Formula & Space group & Method & Result \\
\hline
Sn3SeS3 & P21/m & r²SCAN+rVV10 & Sn-projected ⟨ω_ph⟩ 101 cm^-1; Se-projected ⟨ω_ph⟩ 133 cm^-1; S-projected ⟨ω_ph⟩ 210 cm^-1 \\
LiBF4 & P3121 & DFT (r2SCAN) & Li-projected ⟨ω_ph⟩ 410 cm^-1; B-projected ⟨ω_ph⟩ 912 cm^-1; F-projected ⟨ω_ph⟩ 348 cm^-1 \\
Ho3CuSiS7 & P63 & DFT (r2SCAN) & Ho-projected ⟨ω_ph⟩ 99 cm^-1; Cu-projected ⟨ω_ph⟩ 150 cm^-1; Si-projected ⟨ω_ph⟩ 399 cm^-1; S-projected ⟨ω_ph⟩ 259 cm^-1 \\
Rb2Hg2PdCl8 & C2/m & r²SCAN+rVV10 & Rb-projected ⟨ω_ph⟩ 73 cm^-1; Hg-projected ⟨ω_ph⟩ 67 cm^-1; Pd-projected ⟨ω_ph⟩ 155 cm^-1; Cl-projected ⟨ω_ph⟩ 167 cm^-1 \\
LiNdTi2O6 & Pmc21 & DFT (r2SCAN) & Li-projected ⟨ω_ph⟩ 314 cm^-1; Nd-projected ⟨ω_ph⟩ 148 cm^-1; Ti-projected ⟨ω_ph⟩ 323 cm^-1; O-projected ⟨ω_ph⟩ 423 cm^-1 \\
BaAgPdF6 & P1 & DFT (r2SCAN) & Ag-projected ⟨ω_ph⟩ 61 cm^-1; Ba-projected ⟨ω_ph⟩ 103 cm^-1; Pd-projected ⟨ω_ph⟩ 218 cm^-1; F-projected ⟨ω_ph⟩ 259 cm^-1 \\
Cs3As2Cl9 & P-3m1 & r²SCAN+rVV10 & Cs-projected ⟨ω_ph⟩ 54 cm^-1; As-projected ⟨ω_ph⟩ 158 cm^-1; Cl-projected ⟨ω_ph⟩ 142 cm^-1 \\
Nb2SnC MAX phase & - & DFT (r2SCAN) & Nb-projected ⟨ω_ph⟩ 189 cm^-1; Sn-projected ⟨ω_ph⟩ 127 cm^-1; C-projected ⟨ω_ph⟩ 550 cm^-1 \\
Pb2OClF & Cmme & DFT (r2SCAN) & Pb-projected ⟨ω_ph⟩ 83 cm^-1; O-projected ⟨ω_ph⟩ 360 cm^-1; Cl-projected ⟨ω_ph⟩ 107 cm^-1; F-projected ⟨ω_ph⟩ 202 cm^-1 \\
AlGeTe & R-3m & r²SCAN+rVV10 & Al-projected ⟨ω_ph⟩ 285 cm^-1; Ge-projected ⟨ω_ph⟩ 181 cm^-1; Te-projected ⟨ω_ph⟩ 102 cm^-1 \\
Rb2LiVCl6 & C2/m & r²SCAN+U & Rb-projected ⟨ω_ph⟩ 57 cm^-1; Li-projected ⟨ω_ph⟩ 236 cm^-1; V-projected ⟨ω_ph⟩ 233 cm^-1; Cl-projected ⟨ω_ph⟩ 153 cm^-1 \\
Lu4Zr3O12 & P1 & DFT (r2SCAN) & Lu-projected ⟨ω_ph⟩ 137 cm^-1; Zr-projected ⟨ω_ph⟩ 224 cm^-1; O-projected ⟨ω_ph⟩ 433 cm^-1 \\
Mn3Ni5 & Cmmm & DFT (r2SCAN) & Mn-projected ⟨ω_ph⟩ 215 cm^-1; Ni-projected ⟨ω_ph⟩ 202 cm^-1 \\
Sb4Te3Se3 & Cm & r²SCAN+rVV10 & Sb-projected ⟨ω_ph⟩ 91 cm^-1; Te-projected ⟨ω_ph⟩ 93 cm^-1; Se-projected ⟨ω_ph⟩ 109 cm^-1 \\
SiSeS & Cmmm & r²SCAN+rVV10 & Si-projected ⟨ω_ph⟩ 378 cm^-1; Se-projected ⟨ω_ph⟩ 144 cm^-1; S-projected ⟨ω_ph⟩ 266 cm^-1 \\
τ-Mo2Co21B6 & - & DFT (r2SCAN) & Mo-projected ⟨ω_ph⟩ 181 cm^-1; Co-projected ⟨ω_ph⟩ 231 cm^-1; B-projected ⟨ω_ph⟩ 530 cm^-1 \\
PbO2 & I41/amd & DFT (r2SCAN) & arithmetic mean of the phonon frequencies 294 cm^-1; θ_D (from mean phonon frequency) 564 K; max. phononic bandgap width 125 cm^-1; energy of zero-point lattice vibrations 54.6 meV per atom; isochoric specific heat capacity (298 K) 0.255 J/(g K) \\
Cu2Ge2AsP3 & C2 & DFT (r2SCAN) & Cu-projected ⟨ω_ph⟩ 163 cm^-1; Ge-projected ⟨ω_ph⟩ 179 cm^-1; As-projected ⟨ω_ph⟩ 170 cm^-1; P-projected ⟨ω_ph⟩ 290 cm^-1 \\
Cs2BeCrS4 & Fddd & r²SCAN+rVV10 & Cs-projected ⟨ω_ph⟩ 57 cm^-1; Be-projected ⟨ω_ph⟩ 436 cm^-1; Cr-projected ⟨ω_ph⟩ 271 cm^-1; S-projected ⟨ω_ph⟩ 222 cm^-1 \\
LaGa2 & P6/mmm & DFT (r2SCAN) & La-projected ⟨ω_ph⟩ 98 cm^-1; Ga-projected ⟨ω_ph⟩ 143 cm^-1 \\
Y6Al2SiS14 & P3 & DFT (r2SCAN) & Y-projected ⟨ω_ph⟩ 136 cm^-1; Al-projected ⟨ω_ph⟩ 305 cm^-1; Si-projected ⟨ω_ph⟩ 398 cm^-1; S-projected ⟨ω_ph⟩ 248 cm^-1 \\
MnGaAlSe4 & I-4 & r²SCAN+rVV10 & Mn-projected ⟨ω_ph⟩ 163 cm^-1; Ga-projected ⟨ω_ph⟩ 177 cm^-1; Al-projected ⟨ω_ph⟩ 313 cm^-1; Se-projected ⟨ω_ph⟩ 149 cm^-1 \\
spinel ZnFe2O4 & Fd-3m & r²SCAN+U & Zn-projected ⟨ω_ph⟩ 183 cm^-1; Fe-projected ⟨ω_ph⟩ 248 cm^-1; O-projected ⟨ω_ph⟩ 443 cm^-1 \\
Y3SbO7 & Cmcm & DFT (r2SCAN) & Y-projected ⟨ω_ph⟩ 181 cm^-1; Sb-projected ⟨ω_ph⟩ 251 cm^-1; O-projected ⟨ω_ph⟩ 429 cm^-1 \\